strontium manganese nitride (Sr<sub>4</sub>MnN<sub>4</sub>) [Pnma] by r2SCAN => electron density of states mass 8.7 m_e, effective density of conduction states at 300 K 6.4e+20 per cm³, distance to the next conduction band of its spin 0.00 eV, hole mass 25 m_e, hole density of states mass 14 m_e, effective density of valence states at 300 K 1.3e+21 per cm³
C<sub>12</sub>H<sub>28</sub>N<sub>6</sub>NiS<sub>2</sub> [P-1] by r2SCAN+rVV10 => electron density of states mass 11 m_e, effective density of conduction states at 300 K 9.6e+20 per cm³, distance to the next conduction band of its spin 0.44 eV, distance to the conduction bottom of the other spin 1.84 eV, hole mass 4.5 m_e, hole density of states mass 3.8 m_e
Hf<sub>2</sub>Ba<sub>3</sub>O<sub>5</sub>S<sub>2</sub> [I4/mmm] by r2SCAN => electron density of states mass 2.2 m_e, effective density of conduction states at 300 K 8.4e+19 per cm³, distance to the next conduction band 0.00 eV, hole mass 1.0 m_e, hole density of states mass 5.3 m_e, effective density of valence states at 300 K 3e+20 per cm³
potassium actinium plutonium selenide (K<sub>3</sub>Ac<sub>2</sub>PuSe<sub>6</sub>) [C2/m] by r2SCAN+rVV10 => electron density of states mass 12 m_e, effective density of conduction states at 300 K 9.9e+20 per cm³, distance to the next conduction band of its spin 0.00 eV, distance to the conduction bottom of the other spin 0.83 eV, hole density of states mass 14 m_e, effective density of valence states at 300 K 1.3e+21 per cm³
cesium potassium thallium bromide (CsKTl<sub>2</sub>Br<sub>4</sub>) [P2/m] by r2SCAN+rVV10 => electron density of states mass 0.48 m_e, effective density of conduction states at 300 K 8.3e+18 per cm³, distance to the next conduction band 0.67 eV, hole mass 1.7 m_e, hole density of states mass 2.1 m_e, effective density of valence states at 300 K 7.4e+19 per cm³
potassium praseodymium terbium telluride (K<sub>3</sub>PrTb<sub>2</sub>Te<sub>6</sub>) [C2/m] by r2SCAN+rVV10 => electron density of states mass 1.3 m_e, effective density of conduction states at 300 K 3.8e+19 per cm³, distance to the next conduction band 0.23 eV, hole mass 0.53 m_e, hole density of states mass 0.99 m_e, effective density of valence states at 300 K 2.5e+19 per cm³
cesium thulium zinc selenide (CsTmZnSe<sub>3</sub>) [Cmcm] by r2SCAN+rVV10 => electron density of states mass 0.83 m_e, effective density of conduction states at 300 K 1.9e+19 per cm³, distance to the next conduction band 0.28 eV, hole mass 0.64 m_e, hole density of states mass 1.1 m_e, effective density of valence states at 300 K 3e+19 per cm³
perovskite InCoO<sub>3</sub> [Pnma] by r2SCAN+U => electron density of states mass 3.5 m_e, effective density of conduction states at 300 K 1.6e+20 per cm³, distance to the next conduction band 0.00 eV, hole mass 2.6 m_e, hole density of states mass 4.4 m_e, effective density of valence states at 300 K 2.3e+20 per cm³